First-principles data

Crystal  Symmetry  Theory  Result
monoclinic BaPd3Au9  C2/m  r2SCAN  average QTAIM charge of Ba 1.40 e; average QTAIM charge of Pd -0.02 e; average QTAIM charge of Au -0.15 e
monoclinic C10H4Ba2O9  C2/c  r²SCAN+rVV10  average QTAIM charge of Ba 1.70 e; average QTAIM charge of H 0.36 e; average QTAIM charge of C 0.69 e; average QTAIM charge of O -1.30 e
monoclinic C14H14Cl2CoN4  P2_1  r²SCAN+rVV10  average QTAIM charge of Co 1.21 e; average QTAIM charge of C 0.16 e; average QTAIM charge of N -0.85 e; average QTAIM charge of H 0.09 e; average QTAIM charge of Cl -0.69 e
cubic RuRhZnSb  F-43m  r2SCAN  average QTAIM charge of Ru -0.46 e; average QTAIM charge of Rh -0.57 e; average QTAIM charge of Zn 0.49 e; average QTAIM charge of Sb 0.54 e